Formula & Space group & System & Method & Result \\
\hline
VMoAs4 & Cm & - & GGA-PBEsol & formation energy from the elements -0.4 eV atom⁻¹ \\
Sc3In2Al2N7 & R-3m & +2% biaxial strain in the (0001) plane, other dimensions held & PBE0 & computed lowest direct bandgap 3.125 eV; strain energy per atom 14.58 meV/atom; half-trace of the in-plane stress tensor (compression negative) 10.42 GPa \\